Within r²SCAN, Tm2Ni21B6 in Fm-3m is found to have an imaginary part of the dielectric constant due to interband transitions at 0.5 eV of 93, an imaginary part of the dielectric constant due to interband transitions at 0.75 eV of 75, an imaginary part of the dielectric constant due to interband transitions at 1 eV of 51, an imaginary part of the dielectric constant due to interband transitions at 1.25 eV of 35, an imaginary part of the dielectric constant due to interband transitions at 1.5 eV of 26 and an imaginary part of the dielectric constant due to interband transitions at 2 eV of 17.

Hf3Cu4Ge4 in Immm was studied in r²SCAN, where its imaginary part of the dielectric constant due to interband transitions at 3 eV equals 21 and its imaginary part of the dielectric constant due to interband transitions at 5 eV equals 11.

Er2Pd2In in P4/mbm was studied in r²SCAN, where its imaginary part of the dielectric constant due to interband transitions at 0.5 eV equals 81, its imaginary part of the dielectric constant due to interband transitions at 0.75 eV equals 64, its imaginary part of the dielectric constant due to interband transitions at 1 eV equals 39, its imaginary part of the dielectric constant due to interband transitions at 1.25 eV equals 24, its imaginary part of the dielectric constant due to interband transitions at 1.5 eV equals 19 and its imaginary part of the dielectric constant due to interband transitions at 2 eV equals 13.

SnPtGe in F-43m was studied in r²SCAN, where its imaginary part of the dielectric constant due to interband transitions at 0.5 eV equals 40, its imaginary part of the dielectric constant due to interband transitions at 0.75 eV equals 28, its imaginary part of the dielectric constant due to interband transitions at 1 eV equals 26, its imaginary part of the dielectric constant due to interband transitions at 1.25 eV equals 26, its imaginary part of the dielectric constant due to interband transitions at 1.5 eV equals 21 and its imaginary part of the dielectric constant due to interband transitions at 2 eV equals 19.

Within r²SCAN, Zr3S4 in Cmmm is found to have an imaginary part of the dielectric constant due to interband transitions at 3 eV of 2.8 and an imaginary part of the dielectric constant due to interband transitions at 5 eV of 6.2.

ScNi2In in P63/mmc was studied in r²SCAN, where its imaginary part of the dielectric constant due to interband transitions at 3 eV equals 14 and its imaginary part of the dielectric constant due to interband transitions at 5 eV equals 9.1.

SnAu3Mg2Sr3 in Amm2 was studied in r²SCAN, where its imaginary part of the dielectric constant due to interband transitions at 3 eV equals 6.7 and its imaginary part of the dielectric constant due to interband transitions at 5 eV equals 5.2.

Ca4AgInN2 in Amm2 was studied in r²SCAN, where its imaginary part of the dielectric constant due to interband transitions at 3 eV equals 6.0 and its imaginary part of the dielectric constant due to interband transitions at 5 eV equals 4.0.

Within r²SCAN, Ga2PdSr in R-3m is found to have an imaginary part of the dielectric constant due to interband transitions at 3 eV of 5.8 and an imaginary part of the dielectric constant due to interband transitions at 5 eV of 5.3.

AlGa3Ni4La2 in P-4m2 was studied in r²SCAN, where its imaginary part of the dielectric constant due to interband transitions at 0.5 eV equals 99, its imaginary part of the dielectric constant due to interband transitions at 0.75 eV equals 53, its imaginary part of the dielectric constant due to interband transitions at 1 eV equals 34, its imaginary part of the dielectric constant due to interband transitions at 1.25 eV equals 21, its imaginary part of the dielectric constant due to interband transitions at 1.5 eV equals 19 and its imaginary part of the dielectric constant due to interband transitions at 2 eV equals 16.

Al2Cu2PdIrTi2 in P-4m2 was studied in r²SCAN, where its imaginary part of the dielectric constant due to interband transitions at 3 eV equals 12 and its imaginary part of the dielectric constant due to interband transitions at 5 eV equals 13.

Within r²SCAN, Bi2Hf4SbP in P-3m1 is found to have an imaginary part of the dielectric constant due to interband transitions at 3 eV of 16 and an imaginary part of the dielectric constant due to interband transitions at 5 eV of 11.

NiCo4 in Immm was studied in r²SCAN, where its imaginary part of the dielectric constant due to interband transitions at 0.5 eV equals 83, its imaginary part of the dielectric constant due to interband transitions at 0.75 eV equals 50, its imaginary part of the dielectric constant due to interband transitions at 1 eV equals 30, its imaginary part of the dielectric constant due to interband transitions at 1.25 eV equals 24, its imaginary part of the dielectric constant due to interband transitions at 1.5 eV equals 22 and its imaginary part of the dielectric constant due to interband transitions at 2 eV equals 19.

Within r²SCAN, Mg4AgIn7 in C2/m is found to have an imaginary part of the dielectric constant due to interband transitions at 0.5 eV of 187, an imaginary part of the dielectric constant due to interband transitions at 0.75 eV of 92, an imaginary part of the dielectric constant due to interband transitions at 1 eV of 63, an imaginary part of the dielectric constant due to interband transitions at 1.25 eV of 47, an imaginary part of the dielectric constant due to interband transitions at 1.5 eV of 36 and an imaginary part of the dielectric constant due to interband transitions at 2 eV of 21.

Within r²SCAN, Ti3Sc2Si4 in P21/c is found to have an imaginary part of the dielectric constant due to interband transitions at 3 eV of 14 and an imaginary part of the dielectric constant due to interband transitions at 5 eV of 9.4.

Sr2SbAs2 in P4/mbm was studied in r2SCAN+rVV10, where its imaginary part of the dielectric constant due to interband transitions at 3 eV equals 6.5 and its imaginary part of the dielectric constant due to interband transitions at 5 eV equals 7.6.

Sc2MgAu in P4/mmm was studied in r²SCAN, where its imaginary part of the dielectric constant due to interband transitions at 0.5 eV equals 48, its imaginary part of the dielectric constant due to interband transitions at 0.75 eV equals 41, its imaginary part of the dielectric constant due to interband transitions at 1 eV equals 47, its imaginary part of the dielectric constant due to interband transitions at 1.25 eV equals 28, its imaginary part of the dielectric constant due to interband transitions at 1.5 eV equals 23 and its imaginary part of the dielectric constant due to interband transitions at 2 eV equals 15.

Within r²SCAN, Al3PtY in Pnma is found to have an imaginary part of the dielectric constant due to interband transitions at 0.5 eV of 63, an imaginary part of the dielectric constant due to interband transitions at 0.75 eV of 40, an imaginary part of the dielectric constant due to interband transitions at 1 eV of 25, an imaginary part of the dielectric constant due to interband transitions at 1.25 eV of 20, an imaginary part of the dielectric constant due to interband transitions at 1.5 eV of 20 and an imaginary part of the dielectric constant due to interband transitions at 2 eV of 20.

Within r²SCAN, CeTiGe in P4/nmm is found to have an imaginary part of the dielectric constant due to interband transitions at 3 eV of 12 and an imaginary part of the dielectric constant due to interband transitions at 5 eV of 8.9.

InV4Hf in F-43m was studied in r²SCAN, where its imaginary part of the dielectric constant due to interband transitions at 3 eV equals 16 and its imaginary part of the dielectric constant due to interband transitions at 5 eV equals 11.

CoCaSi3 in Cmmm was studied in r²SCAN, where its imaginary part of the dielectric constant due to interband transitions at 3 eV equals 13 and its imaginary part of the dielectric constant due to interband transitions at 5 eV equals 9.6.

Within r²SCAN, Er2Os3Ga10 in P4/mbm is found to have an imaginary part of the dielectric constant due to interband transitions at 0.5 eV of 45, an imaginary part of the dielectric constant due to interband transitions at 0.75 eV of 20, an imaginary part of the dielectric constant due to interband transitions at 1 eV of 19, an imaginary part of the dielectric constant due to interband transitions at 1.25 eV of 22, an imaginary part of the dielectric constant due to interband transitions at 1.5 eV of 17 and an imaginary part of the dielectric constant due to interband transitions at 2 eV of 16.

Within r2SCAN+rVV10, Ta3SnTe6 in P63/mcm is found to have an imaginary part of the dielectric constant due to interband transitions at 0.5 eV of 4.3, an imaginary part of the dielectric constant due to interband transitions at 0.75 eV of 1.6, an imaginary part of the dielectric constant due to interband transitions at 1 eV of 1.1, an imaginary part of the dielectric constant due to interband transitions at 1.25 eV of 3.2, an imaginary part of the dielectric constant due to interband transitions at 1.5 eV of 12 and an imaginary part of the dielectric constant due to interband transitions at 2 eV of 10.

Zn11CaSi in C2/m was studied in r²SCAN, where its imaginary part of the dielectric constant due to interband transitions at 3 eV equals 14 and its imaginary part of the dielectric constant due to interband transitions at 5 eV equals 3.4.